First-principles data

Q: What does DFT (r2SCAN) give for Pd$_3$Te$_4$(001) surface (No. 12) (slab: large)?
A: The hydrogen adsorption energy calculated with the r²SCAN functional is 0.38 eV, the CO adsorption energy (r2SCAN) is -0.03 eV and the r2SCAN adsorption energy of H relative to that of CO is 0.41 eV.